DFT results

r²SCAN predicts that HfCeCaPN5 [No. 69] has a unit cell volume (72 atoms) of 856.1 Å³.
r2SCAN+rVV10 predicts that ScY2Tl3Te6 [No. 12] has a unit cell volume of 794.9 Å³ and a number of formula units Z of 2.
HSE predicts that Na4Al2Sc2Te5Se3 [Cm] has a unit cell volume of 832.4 Å³ and a number of formula units Z of 2.
r²SCAN gives GaNi4Nb [No. 12] a unit cell volume (12 atoms) of 146.0 Å³.
AM05 gives NiCO3 [R-3c] a unit cell volume (hexagonal axes, Z = 6) of 264.9 Å³.
r²SCAN gives Al5Sc4Mg [No. 123] a unit cell volume of 191.2 Å³ and a number of atoms in the cell of 10.
DFT-LDA gives SrIn2 [Imma] a unit cell volume of 333.0 Å³ and a number of atoms in the cell of 12.
r²SCAN predicts that PtZrMg [No. 189] has a unit cell volume (Z = 3) of 169.7 Å³ and a volume per atom of 18.85 Å³.
GGA-PBEsol predicts that Al2Ru5Ta2Ti [No. 123] has a unit cell volume (Z = 1) of 143.6 Å³ and a volume per atom of 14.36 Å³.
GGA-PBEsol predicts that 2H-GaAs has a unit cell volume (4 atoms) of 90.93 Å³ and a volume per atom of 22.73 Å³.
HSE predicts that ZrAl2Mn3 [P4/mmm] has a unit cell volume (Z = 1) of 102.2 Å³.
r2SCAN+U gives MoF3 [No. 221] a unit cell volume (4 atoms) of 69.44 Å³.